{"formula": "Al2Cu", "sg": "P21/m, #11", "xc": "r²SCAN+D4", "cell volume V [Å³]": 84.03, "number of formula units Z": 2}
{"formula": "CrFe3Sb4", "sg": "P-3m1", "xc": "DFT (PBEsol)", "conventional cell volume [Å³]": 137.8, "number of atoms in the cell": 8, "volume per atom [Å³]": 17.22}
{"formula": "AgAuSb", "sg": "F-43m, #216", "xc": "DFT (r2SCAN)", "unit cell volume (12 atoms) [Å³]": 272.6}
{"formula": "PuBe4H12", "sg": "Im-3", "xc": "DFT (r2SCAN)", "cell volume [Å³]": 252.6, "number of formula units Z": 2}
{"formula": "AgInSn", "sg": "Amm2, #38", "xc": "DFT (r2SCAN)", "unit-cell volume (Z = 2) [Å³]": 138.4}
{"formula": "Yb2Ni12P7", "sg": "P-6", "xc": "r²SCAN+rVV10", "unit-cell volume (21 atoms) [Å³]": 251.2, "volume per atom [Å³]": 11.96}
{"formula": "calcite-type ferric borate", "sg": "R-3c, #167", "xc": "DFT (PBE)", "unit cell volume (hexagonal axes, 30 atoms) [Å³]": 275.4}
{"formula": "LaHo3N4", "sg": "Pm-3m, #221", "xc": "DFT (PBEsol)", "cell volume V [Å³]": 120.8, "number of formula units Z": 1}
{"formula": "PbZn(BO3)2", "sg": "P21/c, #14", "xc": "DFT (r2SCAN)", "cell volume [Å³]": 410.0, "number of atoms in the cell": 40, "volume per atom [Å³]": 10.25}
{"formula": "LaFe5", "sg": "P6/mmm, #191", "xc": "PET-OMat-S (machine-learned potential)", "cell volume V (Z = 1) [Å³]": 92.63, "volume per atom [Å³]": 15.44}
{"formula": "Ge2VBiS5", "sg": "P3m1", "xc": "rVV10", "unit cell volume [Å³]": 195.8, "number of atoms in the cell": 9, "volume per atom [Å³]": 21.75}
{"formula": "Sr2AgAl", "sg": "P21/m", "xc": "hybrid DFT (HSE06)", "volume of the conventional unit cell (Z = 2) [Å³]": 268.7, "volume per atom [Å³]": 33.59}
{"formula": "MnFePdNi", "sg": "Pmmm, #47", "xc": "PET-OMat-S (machine-learned potential)", "unit cell volume (4 atoms) [Å³]": 51.86}
{"formula": "Ag3Pb2Ge3As6", "sg": "I-43m, #217", "xc": "DFT (r2SCAN)", "volume of the conventional unit cell [Å³]": 1319, "number of atoms in the cell": 56}
{"formula": "HfZrTiS6", "sg": "Cm, #8", "xc": "r²SCAN+D3(BJ)", "volume of the unit cell (18 atoms) [Å³]": 386.0, "volume per atom [Å³]": 21.44}
{"formula": "WMoSe2S2", "sg": "P-6m2", "xc": "GFN1-xTB (tight binding)", "remark": "doubtful: it relaxed to a cell whose proportions differ from the given one's by over 8%", "unit cell volume [Å³]": 109.0, "number of atoms in the cell": 6}
{"formula": "AgTe3", "sg": "Im-3m", "xc": "DFT (PBEsol)", "unit cell volume [Å³]": 222.5, "number of atoms in the cell": 8}
{"formula": "Fe2PCl", "sg": "P4mm", "xc": "DFT-LDA", "remark": "doubtful", "volume of the conventional unit cell (4 atoms) [Å³]": 60.45, "volume per atom [Å³]": 15.11}
{"formula": "CrZnO2", "sg": "R-3m, #166", "xc": "DFT (PBEsol)", "unit cell volume (hexagonal axes) [Å³]": 134.7, "number of atoms in the cell": 12}
{"formula": "SrLiSbTe3", "sg": "P21/m, #11", "xc": "hybrid DFT (HSE06)", "cell volume (12 atoms) [Å³]": 382.8}
{"formula": "sphalerite-type cadmium(II) selenide", "xc": "AM05", "unit-cell volume (Z = 4) [Å³]": 229.8}
{"formula": "In5GaAs6", "sg": "C222, #21", "xc": "r²SCAN+D3(BJ)", "volume of the conventional unit cell (24 atoms) [Å³]": 649.5}
{"formula": "Mg2Cu6Si3", "sg": "Ibam, #72", "xc": "DFT (r2SCAN)", "cell volume V (Z = 4) [Å³]": 591.4}
{"formula": "TiMoBe4", "sg": "F-43m, #216", "xc": "DFT (r2SCAN)", "cell volume [Å³]": 255.1, "number of atoms in the cell": 24, "volume per atom [Å³]": 10.63}
{"formula": "CuPt-ordered GaP0.5As0.5", "sg": "R3m, #160", "xc": "SevenNet-l3i5 (machine-learned potential)", "cell volume V (hexagonal axes, 12 atoms) [Å³]": 265.6}
{"formula": "FeAsS", "sg": "P21/c", "xc": "DFT (PBE)", "volume of the unit cell (12 atoms) [Å³]": 173.4}
{"formula": "Sr3MnAsF5", "sg": "R-3m", "xc": "r²SCAN+U", "cell volume V (hexagonal axes, Z = 6) [Å³]": 1088, "volume per atom [Å³]": 18.14}
{"formula": "Sr3Nb2O8", "sg": "R-3m, #166", "xc": "DFT (PBEsol)", "volume of the unit cell (hexagonal axes, 39 atoms) [Å³]": 600.9}
{"formula": "BaCaSn", "sg": "F-43m", "xc": "DFT (r2SCAN)", "volume of the conventional unit cell (12 atoms) [Å³]": 517.4}
{"formula": "Pb2SnTiO6", "sg": "P4/mmm, #123", "xc": "DFT (PBEsol)", "unit-cell volume [Å³]": 127.8, "number of formula units Z": 1}
{"formula": "Zr4Se3S", "sg": "C2", "xc": "Hartree-Fock", "unit-cell volume [Å³]": 330.5, "number of atoms in the cell": 16}
{"formula": "Ti3NbCN3", "sg": "P4/mmm, #123", "xc": "GFN1-xTB (tight binding)", "volume of the unit cell (8 atoms) [Å³]": 70.22}